Calculated properties

[GW (G0W0 from r²SCAN)] Au2F8Mg (space group P2_1/c): theoretical band gap Eg = 6.2 eV
[DFT (r2SCAN)] Al4Co4NbTi2W (space group Cm): average of the 12 shortest interatomic distances from the W site = 2.753 Å
[DFT (r2SCAN)] F11NaPdZr2 (space group C2/m): average partial charge on sodium by Bader partitioning = 0.92 e, average partial charge on palladium by Bader partitioning = 1.41 e, average partial charge on zirconium by Bader partitioning = 2.90 e, average partial charge on fluorine by Bader partitioning = -0.74 e
[DFT (r2SCAN)] Ir2ScZr (space group P4/mmm): Sc–Ir nearest-neighbor distance = 2.81 Å, Zr–Ir nearest-neighbor distance = 2.83 Å
[r²SCAN + SOC] SSc2Se2 (space group C2/m), hole transport (remark: The undoped crystal's own electrons and holes change the coefficient by 10 μV/K or more up to 10¹⁸ per cm³ at 900 K, and the second set's often at heavier doping and lower temperature too. Those values hang on the gap, and on giving electrons and holes the same relaxation time. r2SCAN usually makes a gap too narrow. HSE06 gives these bands a gap of 1.41 eV): maximum S²σ/τ at 600 K for abs(S) ≥ 100 μV/K = 14 ×10¹⁰ W/(m K² s), maximum S²σ/τ at 900 K for abs(S) ≥ 100 μV/K = 28 ×10¹⁰ W/(m K² s)
[DFT (r2SCAN)] Ag4Pd3Pt (space group C222): N(E) within ~0.4 eV of EF = 0.551 states/eV per atom, highest phonon frequency at q = 0 for the cell used in the calculation = 197.3 cm-1, enthalpy of mixing ΔH_mix from the I41/amd end members PdAg and PtAg = -4.493 meV per atom
[r²SCAN+rVV10] Bi2La (space group C2/m): G-modulus = 26 GPa, tensile modulus = 68 GPa
[HSE06 + SOC] AgAsIn2Te2 (space group I-4m2): undoped Seebeck coefficient at 300 K = -436 μV K⁻¹, undoped Seebeck coefficient at 600 K = -238 μV K⁻¹, undoped Seebeck coefficient at 900 K = -162 μV K⁻¹